Computed values

Co2 Ir1 Pt3 Rh2 in #69; MACE-MPA-0 (machine-learned potential); volume of the conventional unit cell (32 atoms): 452.2 Å³; volume per atom: 14.13 Å³
Na3BS3 in C2/c; r²SCAN; volume of the conventional unit cell: 574.0 Å³; number of atoms in the cell: 28
Ga2 O6 Si1 Zn1 in #187; r²SCAN+D3(BJ); volume of the conventional unit cell: 103.3 Å³; number of atoms in the cell: 10
Na2 Se3 in #36; GGA-PBEsol; volume of the conventional unit cell: 473.1 Å³; number of formula units Z: 4; volume per atom: 23.66 Å³
Ga1 Li1 P2 S6 in #149; optB86b-vdW; volume of the conventional unit cell: 199.7 Å³; number of atoms in the cell: 10
PbSi3CGe3 in Amm2; PET-OMAD-S (machine-learned potential); volume of the conventional unit cell (16 atoms): 302.4 Å³; volume per atom: 18.90 Å³
Ag1 Cu4 La1 in #216; r²SCAN; volume of the conventional unit cell: 382.1 Å³; number of formula units Z: 4
Co4 Ir1 Ru1 in #12; SevenNet-l3i5 (machine-learned potential); volume of the conventional unit cell (Z = 2): 153.9 Å³
La1 Pt1 in #194; GGA-PBEsol; volume of the conventional unit cell (4 atoms): 102.7 Å³; volume per atom: 25.67 Å³
N2 Ta1 Ti2 V1 in #99; r²SCAN+rVV10; volume of the conventional unit cell: 71.22 Å³; number of atoms in the cell: 6
Cu1 Ga1 Rh2 in #225; mBEEF; volume of the conventional unit cell (Z = 4): 206.1 Å³
H1 N1 Zn1 in #198; r²SCAN+D4; volume of the conventional unit cell: 136.3 Å³; number of formula units Z: 4